First-principles data

| Crystal | Space group | Case | Functional | Result |
|---|---|---|---|---|
| CrNbO$_4$ | C2/m, #12 | - | r²SCAN+U | ⟨q$_{Bader}$⟩(Cr) 1.93 e; ⟨q$_{Bader}$⟩(Nb) 2.78 e; ⟨q$_{Bader}$⟩(O) -1.18 e |
| NbTe2 | P-6m2 | sheet, 1 layer | rVV10 | cleavage energy 0.53 J m⁻² |